First-principles data

Crystal, Symmetry, Case, Method, Remark, Result
hafnium tungsten vanadium carbide (HfWVC₃), "P3m1, trigonal", -, PET-OMAD-S (machine-learned potential), without LO-TO splitting, top optical phonon 695 cm-1
Li₁₆TaNbP₈O, "R3, rhombohedral", +0.5% biaxial strain in the (0001) plane, PET-OMat-S (machine-learned potential), -, "energy relative to the unstrained cell 0.201 meV/atom; mean in-plane stress, positive in tension 0.400 GPa"